According to PET-OMAD-S (machine-learned potential), half-Heusler TiNiSb has a lowest zone-center optical phonon frequency (negative if imaginary) of 210.1 1/cm, an average linear thermal expansion coefficient at 300 K of 12.36 ×10⁻⁶ K⁻¹, a mode-averaged Grüneisen parameter at T = 300 K of 2.031, a Cp(300 K) of 72.03 J/(mol K) and an entropy at 298.15 K of 98.52 J/(mol K).

According to PET-OMAD-S (machine-learned potential), α-Sn in #227 has an average linear thermal expansion coefficient at 300 K of 4.916 ×10⁻⁶ K⁻¹, a mode-averaged Grüneisen parameter at T = 300 K of 0.535, a Cp(300 K) of 24.22 J/(mol K) and an entropy at 298.15 K of 45.04 J/(mol K). Experiment gives it a linear thermal expansion coefficient of 5.4 10⁻⁶/K (α, diamond), a heat capacity of 6.13 cal/(mol K) (grey tin, 283.7 K) and a standard entropy of 44.14 J/(mol K) (grey, 298 K). Experiment gives Sn (I41/amd) a Grüneisen parameter of 2.03 (at normal volume (V/V0 = 1)).

At the PBEsol, harmonic level, half-Heusler NbIrGe in #216 (element: Ge) shows an ω_upper/ω_lower for the first phonon band gap (PBEsol, 1 if none) of 1.05, an E_ZPE from PBEsol phonons of 34.1 meV per atom, a phonon entropy at 298 K calculated with the PBEsol functional of 91.2 J/(mol K), a PBEsol germanium phonon band center of 189 1/cm, a Ge-sublattice mean force constant with the PBEsol functional of 162 N/m and a DFT-PBEsol per-axis ⟨u²⟩^(1/2) of Ge at T = 0 K of 0.0367 angstrom.

According to r2SCAN, harmonic, ZrZnGa2 in P4/mmm has an ω_upper/ω_lower of the lowest phonon gap (r2SCAN, 1 if none) of 1, a r2SCAN zero-point vibrational energy of 28.9 meV per atom and a r2SCAN phonon entropy Sph(298 K) of 136.0 J/(mol K).

At the a learned potential, quasi-harmonic to first order, at constant pressure, on a structure that the potential relaxed and DFT didn't level, cubic LuCu2Ga in #225 shows a constant-pressure heat capacity at 300 K from a machine-learning potential of 99.6 J/(mol K).

According to a learned potential, harmonic, on a structure that the potential relaxed and DFT didn't, Ba2AlTaO6 in Fm-3m has an upper-to-lower edge frequency ratio of the lowest phonon band gap (machine-learning potential, 1 if no gap) of 1.05, an EZP (ML potential) of 63.6 meV per atom and a vibrational entropy at 298 K by a learned potential of 197 J/(mol K).

According to PET-OMAD-S (machine-learned potential), cubic NbRh3 in #221 has a lowest zone-center optical phonon frequency (negative if imaginary) of 154.7 1/cm, an average linear thermal expansion coefficient at 300 K of 8.595 ×10⁻⁶ K⁻¹, a mode-averaged Grüneisen parameter at T = 300 K of 2.334, a Cp(300 K) of 95.80 J/(mol K) and an entropy at 298.15 K of 123.72 J/(mol K).

At the PBEsol, harmonic, at constant volume level, tetragonal Li4Hf16Pd17Sn17 in #82 (element: Sn) shows a vibrational heat capacity at 298 K from PBEsol harmonic phonon calculations of 1274 J/(mol K).